Simulation summary

Sr₆P₃N (No. 148) | r²SCAN+rVV10 (remark: without LO-TO splitting) | highest-frequency Γ mode without LO–TO splitting: 338 cm⁻¹
In₄₀O₆₀ glass, Fe atom occupying an In site, mean over sites | r2SCAN (remark: the same calculation in HSE06 failed its lab check; a learned potential made the glass) | E(+/0) - E_VBM: 0.76 eV
Ni₈As₂P (No. 71) | r2SCAN | average Bader volume of Ni: 10.6 Å^3 | average Bader volume of As: 14.3 Å^3 | average Bader volume of P: 12.6 Å^3
Sc₅CoGa₂ (No. 55) | r2SCAN | 3d-projected local density of states at the Fermi level per eV per scandium atom: 0.47 | 3d-projected local density of states at the Fermi level per eV per cobalt atom: 0.16 | 4s-projected local density of states at the Fermi level per eV per gallium atom: 0.009 | 4p-projected local density of states at the Fermi level per eV per gallium atom: 0.28
Y4Bi3 (I-43d), Sb substituting for Bi, 1 in 12 | PBEsol | N(E) within ~0.4 eV of E_F: 0.921 states/eV per atom
Sr2PtO4 (Cmmm) | HSE06 | calculated minimum direct band gap: 2.830 eV | hole effective mass m_h* harmonically averaged over directions: 1.420 m_0
NiAuIn (No. 216) | HSE06 | formation energy from the elements: -0.05 eV atom⁻¹
AgAsTeO6 (P-31c), As on Te's site | r²SCAN with HSE06 band edges (remark: further charges may be stable) | acceptor ionization energy (0/−): 0.67 eV | E_CBM - E(0/−): 1.44 eV
YBiSe₃ (No. 11), Bi-on-Se antisite, site 2e at 0.75 0.25 -0.02, in the growth that favours it most | r²SCAN+rVV10 with HSE06 band edges (remark: further charges may be stable) | defect formation energy at mid-gap: 0.60 eV
RhCu₂Al (No. 216) | BEEF-vdW | formation energy from the elements: -0.38 eV atom⁻¹
K₂Zn₂AsSb (No. 187) | PET-OMat-S (machine-learned potential) | lowest zone-centre optic mode frequency (negative when imaginary): 39.10 cm⁻¹
Mn₅Ru₆Ga (No. 65) | r2SCAN | K_0: 207 GPa
ordered Hf₀.₅Zr₁.₅Pd (No. 99) | PET-MAD-S 1.6 (machine-learned potential) | K_0: 103 GPa
Lu5Y11O24 (P1) | r2SCAN | ΔE(VB1–VB2): 0.00 eV
Zn₆SeTe₅ (No. 115) | Stillinger-Weber (force field) | lowest zone-centre optic mode frequency (negative when imaginary): 38.53 cm⁻¹
Nb₃MoRu₂ (No. 65), +0.75% biaxial strain in the (001) plane | r2SCAN | lowest zone-centre optic mode frequency (negative when imaginary): 115.6 cm⁻¹
NbFeIrPt (No. 119) | r2SCAN | logarithmic derivative of the magnetic moment with respect to volume: 0.78 | bulk modulus: 251 GPa
xenotime YPO₄ (No. 141) | r2SCAN | main Raman peak position: 994 cm⁻¹ | percent area of the most intense Raman band: 27 | Raman efficiency dS/dΩ of the most intense line: 50 ×10⁻⁹ per cm per sr | Raman scattering efficiency integrated over the whole spectrum: 190 ×10⁻⁹ per cm per sr | average electronic dielectric constant: 3.12
Sr₃Ni₂P₃ (No. 63) | r2SCAN | ⟨q_Bader⟩(Sr): 1.36 e | ⟨q_Bader⟩(Ni): -0.28 e | ⟨q_Bader⟩(P): -1.17 e
CaBiSc₂O₆ (No. 146) | r²SCAN shifted to the HSE06 gap | calculated onset energy in excess of the band gap E_g: 0.07 eV | photon energy at which the direct absorption coefficient reaches 10 μm⁻¹: 1.37 eV | α_dir(589 nm): 0.00 per μm | ideal solar cell efficiency η (thickness L = 0.5 μm, direct absorption): 11.5 %
Y₂S₃ (No. 62), holes | HSE06+SOC | maximum power factor divided by relaxation time at 300 K: 5.7 ×10¹⁰ W/(m K² s) | maximum power factor divided by relaxation time at 600 K: 13 ×10¹⁰ W/(m K² s) | maximum power factor divided by relaxation time at 900 K: 18 ×10¹⁰ W/(m K² s)
HgFeCl₁₄ (No. 5) | r²SCAN+rVV10 | magnitude of the Fe spin magnetic moment with spin-orbit coupling: 3.10 μ_B
Pd2Cl5F3 (Cm) | PBE0 | calculated band gap: 2.02 eV
P63mc MoN(10-10) on Fm-3m SrO(100) | r²SCAN+rVV10 | smallest cross-interface atomic separation: 2.05 Å